DFT results

tetragonal VCuSi2 (I-4m2) was studied in DFT (r2SCAN), where its mass per unit volume equals 5.79 g cm⁻³, its energy relative to competing phases equals 158 meV atom⁻¹, its energy of cohesion equals 4.67 eV/atom and its DOS(EF) equals 0.29 per eV per atom.
orthorhombic BaMgZnV2O8 (Iba2) was studied in DFT (r2SCAN), where its occupation n_5p per Ba atom equals 5.9, its DOS-weighted average of E − E_VBM over occupied Ba 5p states equals -10.17 eV, its occupation n_3d per Zn atom equals 9.9, its DOS-weighted average of E − E_VBM over occupied Zn 3d states equals -4.09 eV, its occupation n_3d per V atom equals 3.0 and its DOS-weighted average of E − E_VBM over occupied V 3d states equals -3.04 eV.
Within r²SCAN+U, trigonal NiU2O6 (P321) (absolute temperature 600 K) is found to have a wavenumber below which vibrational modes carry 50% of the heat current of 45 1/cm and a wavenumber below which vibrational modes carry 90% of the heat current of 116 1/cm.
Zr2Fe3Al (P63/mmc) was studied in DFT (r2SCAN), where its average partial charge on zirconium by Bader partitioning equals 1.26 e, its average partial charge on iron by Bader partitioning equals -0.99 e and its average partial charge on aluminum by Bader partitioning equals 0.46 e.